DFT results

DFT (r2SCAN) gives InGaLi2O4 (space group #12) a cell volume of 158.8 Å³ and a number of atoms in the cell of 16.
DFT (r2SCAN) gives BiInMg2 (space group #123) a volume of the unit cell of 99.65 Å³ and a number of atoms in the cell of 4.
DFT (r2SCAN) gives arsenopyrite-type RhP2 (space group P21/c) a unit cell volume of 181.3 Å³ and a number of atoms in the cell of 12.
DFT (r2SCAN) predicts that GaRh2Ce2 (space group #2) has a unit cell volume of 204.5 Å³, a number of atoms in the cell of 10 and a volume per atom of 20.45 Å³.
DFT (r2SCAN) predicts that Hf6SiAs2 (space group #174) has a unit cell volume (9 atoms) of 170.8 Å³.
DFT-PBEsol predicts that SnGaPt4Y4 (space group #128) has a cell volume V (20 atoms) of 418.7 Å³.
DFT (r2SCAN) predicts that CaMg3O4 (space group Imm2) has a cell volume V (Z = 2) of 197.9 Å³.
optB88-vdW gives YAl3N4 (space group I-42m) a unit cell volume (16 atoms) of 197.9 Å³.
revPBE+D3 gives MoCdTeO6 (space group #113) (remark: D3 may have made this false) a unit-cell volume of 255.1 Å³ and a number of formula units Z of 2.
DFT (r2SCAN) gives Bi2GaCdHf4N2 (space group #194) a cell volume V of 391.8 Å³ and a number of formula units Z of 2.
DFT (r2SCAN) predicts that Hf3Co8Cu (space group R3m) has a conventional cell volume (hexagonal axes, Z = 3) of 470.1 Å³ and a volume per atom of 13.06 Å³.
PET-MAD-S 1.6 (machine-learned potential) predicts that Cs2GeF2Br4 (space group I4/mmm) has a unit cell volume (18 atoms) of 584.2 Å³.
DFT (r2SCAN) predicts that Pt5Co3 (space group #65) has a volume of the conventional unit cell of 224.2 Å³ and a number of atoms in the cell of 16.
DFT-PBEsol gives Fe4Se3S3 (space group R32) a cell volume (hexagonal axes) of 436.1 Å³, a number of formula units Z of 3 and a volume per atom of 14.54 Å³.
DFT-PBEsol gives Cs2AgCl7 (space group I4/mmm) a volume of the conventional unit cell of 594.3 Å³ and a number of formula units Z of 2.
HSEsol predicts that pyrite-type MnSe2 has a volume of the conventional unit cell of 258.1 Å³ and a number of formula units Z of 4.
DFT (r2SCAN) gives NiMoP (space group #62) a cell volume V (12 atoms) of 145.8 Å³.
DFT (r2SCAN) gives La2SeSO6Cl2 (space group #6) a unit cell volume of 277.8 Å³ and a number of atoms in the cell of 12.
r2SCAN+U predicts that Ti2MnO4 (space group #88) has a cell volume V (28 atoms) of 325.9 Å³.
DFT-PBEsol predicts that Sn3GeSi6 (space group #160) has a conventional cell volume (hexagonal axes) of 729.2 Å³, a number of formula units Z of 3 and a volume per atom of 24.31 Å³.
hybrid DFT (HSE06) gives CuMoTiHf (space group #99) a conventional cell volume (Z = 1) of 66.12 Å³.
AM05 predicts that α-Ta2C (space group P-3m1) has a volume of the conventional unit cell of 40.70 Å³ and a number of atoms in the cell of 3.
DFT-PBEsol predicts that MoSiC2 (space group #160) has a unit cell volume (hexagonal axes) of 137.8 Å³ and a number of atoms in the cell of 12.
r2SCAN+rVV10 gives C15H17BrO3S (space group #2) a volume of the unit cell (Z = 2) of 698.6 Å³.